Cs6Rb2Pd in Fm-3m
functional: r²SCAN+rVV10
volume of the conventional unit cell (36 atoms): 3258 Å³

monoclinic Ga2SBr2 in P21/m, No. 11
functional: r²SCAN+rVV10
volume of the conventional unit cell (10 atoms): 291.8 Å³